{"formula": "Cu1 Mg1 Pd1 Rh1", "sg": "No. 216", "xc": "DFT-r2SCAN", "unit cell volume (16 atoms) [Å³]": 222.7}
{"formula": "Sm4Mn3Sb2O6", "sg": "I4/mmm", "xc": "DFT-r2SCAN", "unit cell volume (30 atoms) [Å³]": 511.8, "volume per atom [Å³]": 17.06}
{"formula": "Co4Ta2Si3Ge", "sg": "Amm2", "xc": "PET-OMat-S (machine-learned potential)", "unit cell volume (20 atoms) [Å³]": 261.5}
{"formula": "Ag4 Au4 Pd1", "sg": "No. 139", "xc": "DFT-r2SCAN", "unit cell volume (Z = 2) [Å³]": 306.9}
{"formula": "K3Sb", "sg": "P63/mmc", "xc": "PET-OMat-S (machine-learned potential)", "unit cell volume (Z = 2) [Å³]": 353.7}
{"formula": "Cu1 Ni1 Pd1 Si3 Y3", "sg": "No. 174", "xc": "DFT-HSE06", "unit cell volume [Å³]": 158.9, "number of atoms in the cell": 9}
{"formula": "SrPdRuGe2", "sg": "F222", "xc": "optB86b-vdW", "unit cell volume [Å³]": 387.7, "number of formula units Z": 4, "volume per atom [Å³]": 19.38}
{"formula": "rock-salt zirconium mononitride", "sg": "No. 225", "xc": "DFT-PBEsol", "unit cell volume (Z = 4) [Å³]": 94.45}
{"formula": "Li3 Tb1 Tl4", "sg": "No. 229", "xc": "DFT-r2SCAN", "unit cell volume (16 atoms) [Å³]": 371.7}
{"formula": "Co2 Si1 Ti1", "sg": "No. 225", "xc": "DFT-r2SCAN", "unit cell volume [Å³]": 186.6, "number of formula units Z": 4}
{"formula": "K3 Mn1 O4 Rb3", "sg": "No. 186", "xc": "PBE+U", "unit cell volume [Å³]": 473.0, "number of atoms in the cell": 22}
{"formula": "Ac1 O3 Pt1 Rb1", "sg": "No. 12", "xc": "DFT-r2SCAN", "unit cell volume [Å³]": 431.8, "number of atoms in the cell": 24, "volume per atom [Å³]": 17.99}
{"formula": "ideal β-cristobalite GeO2", "sg": "Fd-3m", "xc": "DFT-r2SCAN", "unit cell volume [Å³]": 498.6, "number of formula units Z": 8, "volume per atom [Å³]": 20.77}
{"formula": "Bi2 Ca1 Fe1 O6", "sg": "No. 146", "xc": "PET-OMat-S (machine-learned potential)", "unit cell volume (hexagonal axes) [Å³]": 432.4, "number of atoms in the cell": 30}
{"formula": "InMoN2", "sg": "R-3m", "xc": "MACE-MPA-0 (machine-learned potential)", "unit cell volume (hexagonal axes) [Å³]": 146.1, "number of formula units Z": 3}
{"formula": "Ta3Nb5Pt2", "sg": "Amm2", "xc": "PET-MAD-S 1.6 (machine-learned potential)", "unit cell volume [Å³]": 349.3, "number of formula units Z": 2}